trigonal CeScI₆ (P-31m) / HSE06 hybrid DFT / theoretical Eg^dir: 2.40 eV
tetragonal Rb₃CoCl₅ (I4/mcm) / HSE06 hybrid DFT / theoretical Eg^dir: 4.69 eV
monoclinic CsLuW₂O₈ (P2/c) / HSE06 hybrid DFT / theoretical Eg^dir: 4.95 eV / theoretical band gap with SOC: 4.91 eV / theoretical minimum direct band gap with spin-orbit coupling: 4.91 eV
monoclinic Ba₂LaAg₅S₆ (C2/m) / HSE06 hybrid DFT / theoretical Eg^dir: 2.43 eV / theoretical band gap with SOC: 2.24 eV
cubic Ba₂ZrRuO₆ (Fm-3m) / HSE06 hybrid DFT / theoretical Eg^dir: 1.68 eV
monoclinic In₂Te₅ (C2/m) / HSE06 hybrid DFT / theoretical Eg^dir: 1.59 eV / theoretical band gap with SOC: 1.08 eV / theoretical minimum direct band gap with spin-orbit coupling: 1.36 eV
trigonal AgNiIrF₆ (P-31c) / HSE06 hybrid DFT / theoretical Eg^dir: 3.89 eV / theoretical band gap with SOC: 3.57 eV
ScSeS (P-1) / GW (G₀W₀@r²SCAN) / theoretical Eg^dir: 2.17 eV / Z factor at the valence band edge: 0.76 / quasiparticle weight at the conduction band minimum: 0.75 / theoretical band gap with SOC: 2.15 eV / theoretical minimum direct band gap with spin-orbit coupling: 2.16 eV
orthorhombic Ba₃Dy₂P₄S₁₆ (Pbcn), geometry: r2SCAN / HISS (remark: 4f levels left out) / theoretical Eg^dir: 3.87 eV
trigonal K₃EuSb₂O₆ (P-3m1) / HSE06 hybrid DFT / theoretical Eg^dir: 3.01 eV
triclinic C₁₃H₁₆N₂O₆ (P-1) / HSE06 hybrid DFT / theoretical Eg^dir: 4.49 eV / theoretical band gap with SOC: 4.46 eV
rhombohedral NaCaBr₃ (R-3) / HSE06 hybrid DFT / theoretical Eg^dir: 5.79 eV
triclinic C₁₂H₈Br₂N₄Ni (P-1) / HSE06 hybrid DFT / theoretical Eg^dir: 3.25 eV
orthorhombic K₂GeP₂ (Ibam) / HSE06 hybrid DFT / theoretical Eg^dir: 2.16 eV / theoretical band gap with SOC: 1.91 eV
rhombohedral ordered Sr₀.₅Ca₀.₅Po (R-3m) / HSE06 hybrid DFT / theoretical Eg^dir: 2.40 eV / theoretical band gap with SOC: 1.27 eV / theoretical minimum direct band gap with spin-orbit coupling: 1.58 eV
HfF4 (P42/m) / HSE06 hybrid DFT / theoretical Eg^dir: 8.28 eV / theoretical band gap with SOC: 8.27 eV / theoretical minimum direct band gap with spin-orbit coupling: 8.27 eV